Computed values

Q: What does r2SCAN meta-GGA give for Al2ZnPt2 (P4/mbm, tetragonal)?
A: The formation enthalpy is -0.81 eV per atom.

Task: estimate the r2SCAN meta-GGA result for ScInSn2 (P4/mmm).
Answer: average Bader volume of Sc 13.4 Å³, average Bader volume of In 24.8 Å³ and average Bader volume of Sn 28.5 Å³